| Formula | Space group | Functional | Mean energy of a set of vacancies [eV] |
|---|---|---|---|
| SrRh4Zn8 | I4/mmm | r²SCAN | 0.87 |
| CsCl-type MnHg | Pm-3m | r²SCAN | 0.29 |
| Sc2CoRhGe2 | No. 11 | r²SCAN | 2.00 |
| Mg2TiRh3 | P-3m1 | r²SCAN | 1.98 |
| Sc2NiSi3 | No. 69 | r²SCAN | 1.90 |
| HfNi3Ge2 | No. 12 | r²SCAN | 1.04 |